DFT results

At the DFT (PBEsol) level, Cu2ZnSnO4 (space group P1) shows a relative energy vs. C2/m ordering of 18.82 meV per atom.